Calculated properties

| Formula | Case | Functional | Remark | Electron potential energy step due to the dopant, SiO$_{2}$ side minus Si side [eV] |
|---|---|---|---|---|
| P in place of Si at the interface of SiO2 on Si(001), rough model | 0.84×10¹⁴ per cm² | r²SCAN | another sort of site lies lower; a nearly equal site gives another shift; includes band bending; an idealized interface; this method failed its lab check | -0.41 |
| Na_i at the SiO$_{2}$/Si(001) interface (rough interface model) | areal density 0.42 × 10¹⁴ cm⁻² | r²SCAN | includes band bending; an idealized interface; this method failed its lab check | -0.65 |